According to r2SCAN+U, B₂BaMnO₆ in R3̄ (at 300 kelvin) has a phonon frequency below which 50% of the heat is carried of 58 cm⁻¹ and a phonon frequency below which 90% of the heat is carried of 306 cm⁻¹.
At the DFT-PBEsol level, In₃Sr in R3̄m shows a lowest optical phonon frequency at Γ (imaginary shown as negative) of 55.30 cm⁻¹.
According to DFT-r2SCAN, BaZnCr2O8 in R-3 has a specific heat c_v at 298 K of 0.507 J/g·K.
According to rigid-ion Morse (force field), the (101̄0) face of strontium zinc oxide (SrZnO₂) in P3₁21 (6.5 Å thick) has an E_surf of 1.11 J m⁻².
According to DFT-r2SCAN, OsB2 in P63/mmc has a B_0 of 338 GPa. Measurements on OsB2 (Pmmn) find a bulk modulus of 365 GPa.
At the r2SCAN + SOC level, CoFe₂V in P4/mmm shows a magnetic anisotropy energy density of 0.15 MJ/m³, an anisotropy energy E_ani of 0.011 meV per magnetic atom, a magnetic anisotropy field H_K of 0.30 T, a magnetic hardness parameter κ of 0.35, an upper bound on (BH)_max of 222 kJ/m³ and a spin contribution to the magnetization of 1.24 T.
At the DFT-HSE06 level, a La–F defect pair (La_Ca–Fᵢ) in calcium fluoride (CaF₂) in Fm3̄m (remark: the host may rearrange around La_Ca–F_i(-1)) shows a binding energy (isolated defects minus complex) for La_Ca× + Fᵢ′ ⇌ (La_Ca-Fᵢ)′ of 0.44 eV.
According to DFT-r2SCAN, NiSc₂Si₂ in C2/m has a minimum Ni–Si interatomic distance of 2.29 Å and a minimum Sc–Si interatomic distance of 2.73 Å.
According to DFT-r2SCAN, CaPd6Au6 in Immm has an unscreened Drude plasma frequency ħω_p of 4.76 eV, a minimum unscreened ħω_p over polarizations of 4.70 eV, a localised surface plasmon Q factor (−ε_1/ε_2) for 633 nm light of 0.36, a solar-weighted absorptance of an optically thick sample of 36 %, a visible light transmission (VLT) through a 10 nm film of 31 % and a spectral extent of optical hyperbolicity of 0.00 eV.
According to DFT-r2SCAN, N₃Sr₂V in C2/c has a centre of the most intense infrared absorption band of 714 cm⁻¹, a maximum IR mode intensity of 2050 km/mol, a total integrated IR intensity of 8545 km/mol and a highest LO frequency of the IR-active modes of 964 cm⁻¹.
At the r2SCAN shifted to the HSE06 gap level, Ag₂Al₂S₃Te in C2 shows a calculated optical absorption onset relative to E_g of 0.19 eV, an energy at which direct absorption first reaches 10 per micrometre of 3.85 eV, a coefficient of direct absorption for 589 nm light of 0.00 per μm and an ideal solar cell efficiency for a 0.5 μm thick absorber with direct absorption only of 7.2 %.
According to DFT-r2SCAN, C on N's site next to Hf on Al's site in wurtzite AlN in P63mc has a binding energy (isolated defects minus complex) for C_N× + Hf_Al• ⇌ (C_N-Hf_Al)• of 0.33 eV, a binding energy (isolated defects minus complex) for C_N′ + Hf_Al• ⇌ (C_N-Hf_Al)× of 0.98 eV and a binding energy (isolated defects minus complex) for C_N′ + Hf_Al× ⇌ (C_N-Hf_Al)′ of 0.33 eV.